{"formula": "tetragonal RbNdTe4", "sg": "P4/nbm", "xc": "r2SCAN+rVV10", "vibrational entropy (50 K) [J/(mol K)]": 58.8, "vibrational entropy (100 K) [J/(mol K)]": 135.0, "vibrational entropy (200 K) [J/(mol K)]": 229.8, "vibrational entropy (298 K) [J/(mol K)]": 288.0, "vibrational entropy (600 K) [J/(mol K)]": 391.8, "vibrational entropy (1000 K) [J/(mol K)]": 468.0}
{"formula": "tetragonal La2IrIn8", "sg": "P4/mmm", "xc": "r2SCAN", "vibrational entropy (50 K) [J/(mol K)]": 85, "vibrational entropy (100 K) [J/(mol K)]": 217, "vibrational entropy (200 K) [J/(mol K)]": 388, "vibrational entropy (298 K) [J/(mol K)]": 494, "vibrational entropy (600 K) [J/(mol K)]": 684, "vibrational entropy (1000 K) [J/(mol K)]": 824}
{"formula": "tetragonal LaPd2As2", "sg": "I4/mmm", "xc": "r2SCAN", "vibrational entropy (50 K) [J/(mol K)]": 39.0, "vibrational entropy (100 K) [J/(mol K)]": 94.0, "vibrational entropy (200 K) [J/(mol K)]": 169.0, "vibrational entropy (298 K) [J/(mol K)]": 216.5, "vibrational entropy (600 K) [J/(mol K)]": 302.0, "vibrational entropy (1000 K) [J/(mol K)]": 365.5}
{"formula": "tetragonal UOs2Si2", "sg": "I4/mmm", "xc": "r2SCAN", "vibrational entropy (50 K) [J/(mol K)]": 16.0, "vibrational entropy (100 K) [J/(mol K)]": 50.0, "vibrational entropy (200 K) [J/(mol K)]": 106.5, "vibrational entropy (298 K) [J/(mol K)]": 148.5, "vibrational entropy (600 K) [J/(mol K)]": 230.0, "vibrational entropy (1000 K) [J/(mol K)]": 292.5}
{"formula": "GdTiGe", "sg": "I4/mmm", "xc": "r2SCAN", "vibrational entropy (50 K) [J/(mol K)]": 10.2, "vibrational entropy (100 K) [J/(mol K)]": 35.7, "vibrational entropy (200 K) [J/(mol K)]": 77.1, "vibrational entropy (298 K) [J/(mol K)]": 105.0, "vibrational entropy (600 K) [J/(mol K)]": 155.7, "vibrational entropy (1000 K) [J/(mol K)]": 193.8}
{"formula": "cubic MgHg3Te4", "sg": "P-43m", "xc": "r2SCAN+rVV10", "vibrational entropy (50 K) [J/(mol K)]": 109.6, "vibrational entropy (100 K) [J/(mol K)]": 204.8, "vibrational entropy (200 K) [J/(mol K)]": 326.4, "vibrational entropy (298 K) [J/(mol K)]": 403.2, "vibrational entropy (600 K) [J/(mol K)]": 540.0, "vibrational entropy (1000 K) [J/(mol K)]": 641.6}
{"formula": "orthorhombic Ca2HfO4", "sg": "Pbam", "xc": "r2SCAN", "vibrational entropy (50 K) [J/(mol K)]": 7.0, "vibrational entropy (100 K) [J/(mol K)]": 30.1, "vibrational entropy (200 K) [J/(mol K)]": 86.8, "vibrational entropy (298 K) [J/(mol K)]": 137.9, "vibrational entropy (600 K) [J/(mol K)]": 245.7, "vibrational entropy (1000 K) [J/(mol K)]": 331.1}
{"formula": "BaTi2O5", "sg": "C2", "xc": "r2SCAN", "vibrational entropy (50 K) [J/(mol K)]": 10.4, "vibrational entropy (100 K) [J/(mol K)]": 39.2, "vibrational entropy (200 K) [J/(mol K)]": 104.0, "vibrational entropy (298 K) [J/(mol K)]": 159.2, "vibrational entropy (600 K) [J/(mol K)]": 279.2, "vibrational entropy (1000 K) [J/(mol K)]": 376.8}